PtAgCu2 [P4mm, tetragonal] by EAM (force field) (remark: doubtful: it relaxed to a cell whose proportions differ from the given one's by over 8%) -> lowest zone-centre optic mode frequency (negative when imaginary) 84.94 1/cm
Ta2NbMo5 [I4/mmm, tetragonal] by DFT-r2SCAN -> elastic stiffness constant C11 370 GPa, elastic stiffness constant C12 214 GPa, elastic stiffness constant C13 153 GPa, elastic stiffness constant C33 431 GPa, elastic stiffness constant C44 79.6 GPa, elastic stiffness constant C66 139 GPa